r2SCAN run on CaPd3Sb2 (C2/m) finished: average QTAIM atomic volume of Ca = 13.8 Å3, average QTAIM atomic volume of Pd = 19.9 Å3, average QTAIM atomic volume of Sb = 23.9 Å3
r2SCAN run on CaIrGe2 (Immm) finished: average QTAIM atomic volume of Ca = 13.2 Å3, average QTAIM atomic volume of Ir = 24.4 Å3, average QTAIM atomic volume of Ge = 19.9 Å3
r2SCAN+rVV10 run on CuCrSnTe4 (Imma) finished: average QTAIM atomic volume of Cu = 17.4 Å3, average QTAIM atomic volume of Cr = 12.5 Å3, average QTAIM atomic volume of Sn = 20.4 Å3, average QTAIM atomic volume of Te = 35.3 Å3
r2SCAN+rVV10 run on In3TeCl7 (Cm) finished: average QTAIM atomic volume of In = 15.0 Å3, average QTAIM atomic volume of Te = 39.7 Å3, average QTAIM atomic volume of Cl = 31.6 Å3
r2SCAN run on LaPd2P (Cmcm) finished: average QTAIM atomic volume of La = 21.2 Å3, average QTAIM atomic volume of Pd = 20.2 Å3, average QTAIM atomic volume of P = 17.1 Å3
r2SCAN run on Cu3OF5 (P-1) finished: average QTAIM atomic volume of Cu = 8.5 Å3, average QTAIM atomic volume of O = 12.6 Å3, average QTAIM atomic volume of F = 12.1 Å3
r2SCAN+rVV10 run on Cs4IBr3 (Cmmm) finished: average QTAIM atomic volume of Cs = 41.4 Å3, average QTAIM atomic volume of I = 61.3 Å3, average QTAIM atomic volume of Br = 49.5 Å3
r2SCAN+rVV10 run on Ta2WSeS5 (Cm) finished: average QTAIM atomic volume of Ta = 12.5 Å3, average QTAIM atomic volume of W = 13.7 Å3, average QTAIM atomic volume of Se = 24.6 Å3, average QTAIM atomic volume of S = 22.3 Å3
r2SCAN run on Hf2TaNi9 (P4/mmm) finished: average QTAIM atomic volume of Hf = 11.9 Å3, average QTAIM atomic volume of Ta = 12.6 Å3, average QTAIM atomic volume of Ni = 12.6 Å3
r2SCAN+rVV10 run on tin ditelluride (P63mc) finished: average QTAIM atomic volume of Sn = 21.2 Å3, average QTAIM atomic volume of Te = 36.9 Å3
r2SCAN run on Ca3YHf2As6 (C2/m) finished: average QTAIM atomic volume of Ca = 13.8 Å3, average QTAIM atomic volume of Y = 15.2 Å3, average QTAIM atomic volume of Hf = 14.5 Å3, average QTAIM atomic volume of As = 33.1 Å3
r2SCAN run on Ni5Cu2Zn4 (P-1) finished: average QTAIM atomic volume of Ni = 11.7 Å3, average QTAIM atomic volume of Cu = 11.3 Å3, average QTAIM atomic volume of Zn = 11.3 Å3